First-principles data

## a-Hf–Ba–O (22.2 at.% Hf, 16.7 at.% Ba and 61.1 at.% O)
r2SCAN+rVV10 results
remark: a learned potential made the glass
harmonic heat capacity (500 K): 0.316 J/(g K)
harmonic heat capacity (600 K): 0.324 J/(g K)

## amorphous Fe57B25Hf18
DFT (r2SCAN) results
remark: a learned potential made the glass
harmonic heat capacity (500 K): 0.348 J/(g K)
harmonic heat capacity (600 K): 0.354 J/(g K)

## a-ZrO$_2$
r2SCAN+rVV10 results
remark: a learned potential made the glass
harmonic heat capacity (500 K): 0.544 J/(g K)
harmonic heat capacity (600 K): 0.561 J/(g K)

## a-Hf–Lu–La–O (18.2 at.% Hf, 10.2 at.% Lu, 8 at.% La and 63.6 at.% O)
r2SCAN+rVV10 results
remark: a learned potential made the glass
harmonic heat capacity (500 K): 0.318 J/(g K)
harmonic heat capacity (600 K): 0.326 J/(g K)

## a-GeSbS (atomic ratio Ge:Sb:S = 8:55:37)
r2SCAN+rVV10 results
remark: a learned potential made the glass
harmonic heat capacity (100 K): 0.202 J/(g K)
harmonic heat capacity (150 K): 0.240 J/(g K)
harmonic heat capacity (200 K): 0.260 J/(g K)
harmonic heat capacity (250 K): 0.271 J/(g K)
harmonic heat capacity (300 K): 0.278 J/(g K)
harmonic heat capacity (400 K): 0.285 J/(g K)

## a-Si–B–O (25.5 at.% Si, 9.4 at.% B and 65.1 at.% O)
r2SCAN+rVV10 results
remark: a learned potential made the glass; the cells have voids
harmonic heat capacity (500 K): 1.02 J/(g K)
harmonic heat capacity (600 K): 1.09 J/(g K)

## amorphous Ta52Al48 oxide
r2SCAN+rVV10 results
remark: a learned potential made the glass
harmonic heat capacity (500 K): 0.464 J/(g K)
harmonic heat capacity (600 K): 0.484 J/(g K)

## amorphous Co51Fe29P20
DFT (r2SCAN) results
remark: a learned potential made the glass
harmonic heat capacity (100 K): 0.242 J/(g K)
harmonic heat capacity (150 K): 0.334 J/(g K)
harmonic heat capacity (200 K): 0.384 J/(g K)
harmonic heat capacity (250 K): 0.413 J/(g K)
harmonic heat capacity (300 K): 0.430 J/(g K)
harmonic heat capacity (400 K): 0.449 J/(g K)

## a-Si–B–O–N (27.4 at.% Si, 8.7 at.% B, 56.3 at.% O and 7.7 at.% N)
r2SCAN+rVV10 results
remark: a learned potential made the glass; the cells have voids
harmonic heat capacity (500 K): 1.01 J/(g K)
harmonic heat capacity (600 K): 1.09 J/(g K)

## CoHfB amorphous alloy (atomic ratio Co:Hf:B = 70:16:14)
DFT (r2SCAN) results
remark: a learned potential made the glass
harmonic heat capacity (500 K): 0.334 J/(g K)
harmonic heat capacity (600 K): 0.338 J/(g K)

## amorphous Sn64Ga20Si16 oxide
r2SCAN+rVV10 results
remark: a learned potential made the glass
harmonic heat capacity (100 K): 0.170 J/(g K)
harmonic heat capacity (150 K): 0.257 J/(g K)
harmonic heat capacity (200 K): 0.326 J/(g K)
harmonic heat capacity (250 K): 0.379 J/(g K)
harmonic heat capacity (300 K): 0.419 J/(g K)
harmonic heat capacity (400 K): 0.473 J/(g K)

## amorphous Sb11Ge10Se79
r2SCAN+rVV10 results
remark: a learned potential made the glass
harmonic heat capacity (100 K): 0.216 J/(g K)
harmonic heat capacity (150 K): 0.253 J/(g K)
harmonic heat capacity (200 K): 0.271 J/(g K)
harmonic heat capacity (250 K): 0.281 J/(g K)
harmonic heat capacity (300 K): 0.286 J/(g K)
harmonic heat capacity (400 K): 0.292 J/(g K)

## CoTaB amorphous alloy (atomic ratio Co:Ta:B = 82:6:12)
DFT (r2SCAN) results
remark: a learned potential made the glass
harmonic heat capacity (100 K): 0.209 J/(g K)
harmonic heat capacity (150 K): 0.284 J/(g K)
harmonic heat capacity (200 K): 0.326 J/(g K)
harmonic heat capacity (250 K): 0.351 J/(g K)
harmonic heat capacity (300 K): 0.367 J/(g K)
harmonic heat capacity (400 K): 0.385 J/(g K)

## amorphous Sb37Ge30Se33
r2SCAN+rVV10 results
remark: a learned potential made the glass
harmonic heat capacity (500 K): 0.264 J/(g K)
harmonic heat capacity (600 K): 0.266 J/(g K)

## a-Si–Ca–O–N (23.1 at.% Si, 20.5 at.% Ca, 35.5 at.% O and 20.9 at.% N)
r2SCAN+rVV10 results
remark: a learned potential made the glass
harmonic heat capacity (100 K): 0.267 J/(g K)
harmonic heat capacity (150 K): 0.419 J/(g K)
harmonic heat capacity (200 K): 0.540 J/(g K)
harmonic heat capacity (250 K): 0.636 J/(g K)
harmonic heat capacity (300 K): 0.713 J/(g K)
harmonic heat capacity (400 K): 0.822 J/(g K)

## a-NiZrWN (atomic ratio Ni:Zr:W:N = 55:26:9:10)
DFT (r2SCAN) results
remark: a learned potential made the glass
harmonic heat capacity (500 K): 0.326 J/(g K)
harmonic heat capacity (600 K): 0.329 J/(g K)

## a-SiC$_{1.857}$ (2.462 g/cm3)
r2SCAN+rVV10 results
remark: a learned potential made the glass
harmonic heat capacity (100 K): 0.181 J/(g K)
harmonic heat capacity (150 K): 0.352 J/(g K)
harmonic heat capacity (200 K): 0.513 J/(g K)
harmonic heat capacity (250 K): 0.654 J/(g K)
harmonic heat capacity (300 K): 0.772 J/(g K)
harmonic heat capacity (400 K): 0.949 J/(g K)